TaTiC (R3m, No. 160) was studied in DFT (r2SCAN), where its average DOS within approximately ±0.2 eV of the Fermi level equals 0.649 states/eV per atom and its mean Fermi velocity ⟨vF⟩ equals 3.779 10⁵ m/s.